DFT-LDA predicts that 1T-vanadium disulfide (P-3m1) has a conventional cell volume (3 atoms) of 46.79 Å³ and a volume per atom of 15.60 Å³.

r²SCAN gives Fe21Cr2B6 (Fm-3m) a unit cell volume (116 atoms) of 1215 Å³.

r2SCAN+rVV10 gives Bi2PtBa2 (C2/m) a volume of the conventional unit cell of 673.8 Å³ and a number of atoms in the cell of 20.

PET-OMat-S (machine-learned potential) predicts that Al4PAs2Sb (I-42m) has a volume of the conventional unit cell of 388.8 Å³, a number of formula units Z of 2 and a volume per atom of 24.30 Å³.

MACE-MPA-0+D3(BJ) (machine-learned potential) predicts that LaScAl2O6 (R3) has a conventional cell volume (hexagonal axes) of 313.9 Å³ and a number of atoms in the cell of 30.

DFT-LDA gives beta-tin nitride a conventional cell volume of 227.1 Å³ and a number of atoms in the cell of 14.

PET-OMat-S (machine-learned potential) predicts that MgSr2GeN (P2_1/m) has a unit cell volume (10 atoms) of 244.6 Å³ and a volume per atom of 24.46 Å³.

GGA-PBEsol predicts that BeCdHgS3 (P3m1) has a volume of the unit cell (Z = 1) of 127.0 Å³ and a volume per atom of 21.16 Å³.

r2SCAN+rVV10 gives Pb3O5C (Pnma) a volume of the unit cell (Z = 8) of 1143 Å³ and a volume per atom of 15.87 Å³.

GGA-PBEsol gives Fe9Co2Mn (P4/mmm) (remark: doubtful) a unit cell volume of 122.6 Å³ and a number of atoms in the cell of 12.

r²SCAN predicts that GaRh2BaAs (I4mm) has a unit-cell volume of 213.6 Å³ and a number of formula units Z of 2.

MACE-MPA-0+D3(BJ) (machine-learned potential) gives carbon disulfide (CS2) (P4_2/mnm) (remark: doubtful: it relaxed to a cell whose proportions differ from the given one's by over 8%) a volume of the conventional unit cell (6 atoms) of 167.2 Å³.